DFT results

Crystal, Symmetry, Method, Result
VTa2Nb2, C2/m, PET-OMAD-S (machine-learned potential), cell volume 167.5 Å³; number of atoms in the cell 10
orthorhombic Ba2Fe3IrAs4, #72, r2SCAN, cell volume (40 atoms) 850.4 Å³; volume per atom 21.26 Å³